Computed values

Ti3Cu4 in I4/mmm; PBEsol+DMFT; electronic heat capacity coefficient γ: 16.296 mJ/(mol K²)
tetragonal Al5CoSc in No. 123; PBEsol+DMFT; electronic heat capacity coefficient γ: 5.873 mJ/(mol K²)
orthorhombic MoWTaAg in No. 35; PBEsol+DMFT; electronic heat capacity coefficient γ: 7.808 mJ/(mol K²)
rhombohedral VSnS4 in No. 160, on the lattice of SnMoS4; PBEsol+DMFT; electronic heat capacity coefficient γ: 20.124 mJ/(mol K²)